First-principles data

crystal  space group  case  theory  remark  result
monoclinic rubidium tungstate  C2/m  substitutional F impurity at the O site (F<sub>O</sub>), lattice site 4i, frac. coords [0.41, 0, 0.65]  r2SCAN with HSE06 band edges  -  number of unpaired electrons in the +1 charge state 0.00; number of unpaired electrons in the 0 charge state 1; number of unpaired electrons in the -1 charge state 0.00
KSrCoH6  F-43m  Sr on K's site  r2SCAN with HSE06 band edges  further charges may be stable  number of unpaired electrons in the +1 charge state 0.00; number of unpaired electrons in the 0 charge state 1
hexagonal cesium cadmium bromide  -  substitutional Se impurity at the Br site (Se<sub>Br</sub>)  r2SCAN+rVV10 with HSE06 band edges  -  number of unpaired electrons in the +3 charge state 0.00; number of unpaired electrons in the +1 charge state 0.00; number of unpaired electrons in the 0 charge state 1; number of unpaired electrons in the -1 charge state 0.00
tetragonal praseodymium oxybromide  P4/nmm  substitutional Se impurity at the Br site (Se<sub>Br</sub>)  r2SCAN+rVV10 with HSE06 band edges  -  number of unpaired electrons in the +3 charge state 0.00; number of unpaired electrons in the +1 charge state 2; number of unpaired electrons in the 0 charge state 1; number of unpaired electrons in the -1 charge state 0.00
C2H4K2N2O5  P21/c  H vacancy, site 4e at 0.41 0.15 1.01  r2SCAN+rVV10 with HSE06 band edges  -  number of unpaired electrons in the +1 charge state 0.00; number of unpaired electrons in the 0 charge state 1; number of unpaired electrons in the -1 charge state 0.00
B-tantala  -  substitutional Au impurity at the Ta site (Au<sub>Ta</sub>)  r2SCAN with HSE06 band edges  -  number of unpaired electrons in the -3 charge state 1; number of unpaired electrons in the -4 charge state 0.00
CaAlTaO5  C2/c  Ta vacancy  r2SCAN with HSE06 band edges  -  number of unpaired electrons in the -5 charge state 0.00
Y4C7  P21/c  C vacancy, site 2a at 0 0 0  r2SCAN with HSE06 band edges  -  number of unpaired electrons in the +3 charge state 1; number of unpaired electrons in the +2 charge state 0.00
monoclinic Ac<sub>3</sub>Si<sub>2</sub>S<sub>8</sub>I  C2/c  Ac vacancy (V<sub>Ac</sub>), frac. coords [0.2, 0.38, 0.68], Wyckoff symbol 8f  r2SCAN+rVV10 with HSE06 band edges  further charges may be stable  number of unpaired electrons in the +1 charge state 0.00; number of unpaired electrons in the -1 charge state 0.00; number of unpaired electrons in the -2 charge state 1; number of unpaired electrons in the -3 charge state 0.00
monoclinic Bi<sub>3</sub>In<sub>5</sub>S<sub>12</sub>  C2/m  S interstitial (S<sub>i</sub>)  r2SCAN with HSE06 band edges  further charges may be stable  number of unpaired electrons in the +5 charge state 1; number of unpaired electrons in the +4 charge state 0.00; number of unpaired electrons in the +2 charge state 0.00; number of unpaired electrons in the 0 charge state 0.00; number of unpaired electrons in the -2 charge state 0.00
orthorhombic Cs<sub>2</sub>RbInP<sub>2</sub>  Ibam  In vacancy (V<sub>In</sub>)  r2SCAN+rVV10 with HSE06 band edges  -  number of unpaired electrons in the +3 charge state 0.00; number of unpaired electrons in the +2 charge state 1; number of unpaired electrons in the +1 charge state 0.00; number of unpaired electrons in the -2 charge state 1; number of unpaired electrons in the -3 charge state 0.00
cubic Cd<sub>3</sub>BeTe<sub>4</sub>  P-43m  Cd vacancy (V<sub>Cd</sub>)  r2SCAN+rVV10 with HSE06 band edges  further charges may be stable  number of unpaired electrons in the +2 charge state 0.00; number of unpaired electrons in the 0 charge state 0.00; number of unpaired electrons in the -1 charge state 1; number of unpaired electrons in the -2 charge state 0.00
α-dibismuth trimolybdenum dodecaoxide  -  Mo on the Bi site (Mo<sub>Bi</sub>), 4e (0.09, 0.13, 0.42)  r2SCAN with HSE06 band edges  further charges may be stable  number of unpaired electrons in the +3 charge state 0.00; number of unpaired electrons in the +2 charge state 1; number of unpaired electrons in the +1 charge state 2; number of unpaired electrons in the -1 charge state 2; number of unpaired electrons in the -2 charge state 1
Ba3SrO4  Cmmm  N on O's site, site 4h at 0.26 0 0.5  r2SCAN with HSE06 band edges  -  number of unpaired electrons in the +1 charge state 0.00; number of unpaired electrons in the 0 charge state 1; number of unpaired electrons in the -1 charge state 0.00
monoclinic Ga<sub>4</sub>SiO<sub>8</sub>  C2/m  O interstitial (O<sub>i</sub>)  r2SCAN with HSE06 band edges  -  number of unpaired electrons in the +1 charge state 1; number of unpaired electrons in the 0 charge state 0.00; number of unpaired electrons in the -2 charge state 0.00